{"formula": "InSrTl2I6", "sg": "R3, #146", "xc": "r2SCAN+rVV10", "shortest In–I bond length [Å]": 3.08, "shortest Sr–I bond length [Å]": 3.23, "shortest Tl–I bond length [Å]": 3.45}
{"formula": "C10H10Br2Cl4N2O2U", "sg": "C2/m, #12", "xc": "r2SCAN shifted to the HSE06 gap + spin-orbit coupling", "refractive index in the long-wavelength limit": 1.73, "electronic part of the relative permittivity (ε_el)": 3.01, "RI at 589 nm": 1.77, "birefringence in the long-wavelength limit": 0.296, "Δn(589 nm)": 0.315, "reciprocal dispersive power": 27}
{"formula": "Y2LaCaSe4", "sg": "P2/m, #10", "xc": "r2SCAN+rVV10", "absolute value of the nuclear quadrupole coupling constant of lanthanum [MHz]": 4.28, "highest-frequency La NQR line [MHz]": 0.910}
{"formula": "Zn3Ti3C", "sg": "Fd-3m, #227", "xc": "DFT (r2SCAN)", "mean Bader charge on titanium atoms [e]": 1.38, "mean Bader charge on zinc atoms [e]": -0.65, "mean Bader charge on carbon atoms [e]": -2.21}
{"formula": "SnMnNi2O6", "sg": "R3, #146", "xc": "r2SCAN+U", "distance to the convex hull [meV atom⁻¹]": 64, "density [g cm⁻³]": 6.29, "formation energy per atom including spin-orbit coupling [eV/atom]": -1.597}
{"formula": "thortveitite-type Sc2Ge2O7", "sg": "C2/m, #12", "case": "at 3 GPa", "xc": "HSE06+BSE", "median optical transition energy E_med [eV]": 8.339}
{"formula": "CuSc2GeO5", "sg": "P3m1, #156", "xc": "revTPSS", "magnetization M [μB per atom]": 0.10}
{"formula": "K2CoCr4O14·2H2O", "sg": "P-1, #2", "xc": "r2SCAN+U", "stiffness matrix element C24 [GPa]": 7.4, "stiffness matrix element C25 [GPa]": -2.8, "stiffness matrix element C26 [GPa]": -1.9, "stiffness matrix element C34 [GPa]": -5.5, "stiffness matrix element C35 [GPa]": 2.6, "stiffness matrix element C36 [GPa]": -4.5}
{"formula": "TiTa3Ga2C2", "sg": "P3m1", "xc": "DFT (r2SCAN)", "unscreened Drude ħω_p [eV]": 4.00, "lowest of the three principal unscreened plasma energies [eV]": 2.77, "energy of the lowest-lying plasmon [eV]": 20.39, "α_s (opaque sample) [%]": 47, "T_lum (film thickness 10 nm) [%]": 27, "hyperbolic window width [eV]": 0.00}
{"formula": "C3H4BN2Cl3", "sg": "P-1", "case": "C vacancy, site 2i at 0.3 0.74 0.8, in equilibrium with the phases into which the crystal would decompose", "xc": "r2SCAN+rVV10 with HSE06 band edges", "E_f(q = 0, E_F = E_VBM) [eV]": 1.30, "E_f(q = -1, E_F = E_VBM) [eV]": 4.81, "E_f(q = -2, E_F = E_VBM) [eV]": 10.18}
{"formula": "Zn6Mg6Y", "sg": "Immm, #71", "xc": "DFT (r2SCAN)", "imaginary part of the dielectric constant due to interband transitions at 3 eV": 11, "imaginary part of the dielectric constant due to interband transitions at 5 eV": 2.7}
{"formula": "BiTlBr4", "sg": "C2/c, #15", "xc": "r2SCAN+rVV10", "mean Bader charge on thallium atoms [e]": 0.71, "mean Bader charge on bismuth atoms [e]": 1.51, "mean Bader charge on bromine atoms [e]": -0.55}
{"formula": "BaPtBi3", "sg": "Pmn21", "xc": "r2SCAN+rVV10", "plasma frequency [eV]": 3.45, "RMS Fermi velocity [×10⁵ m/s]": 5.47, "ρ_0λ product [×10⁻¹⁶ Ω m²]": 25.2, "lowest plasma frequency ω_p [eV]": 3.20, "plasma frequency along the direction where it is highest [eV]": 3.85, "resistivity × MFP along the best axis [×10⁻¹⁶ Ω m²]": 22.7}
{"formula": "Sn2Pb2Se2STe", "sg": "Cm, #8", "xc": "DFT (PBEsol)", "volume [A^3/atom]": 27.8}
{"formula": "NiAs-type BiPt", "sg": "P6_3/mmc, #194", "xc": "DFT (r2SCAN)", "stiffness matrix element C11 [GPa]": 152, "stiffness matrix element C12 [GPa]": 105, "stiffness matrix element C13 [GPa]": 86.8, "stiffness matrix element C33 [GPa]": 215, "stiffness matrix element C44 [GPa]": 31.9}
{"formula": "Pd3S", "sg": "Cmcm, #63", "case": "neutral sulfur vacancy defect, S-rich", "xc": "DFT (r2SCAN)", "E_f (unrelaxed) [eV]": 3.41, "total moment difference (final − initial) [Bohr magnetons]": 0.0}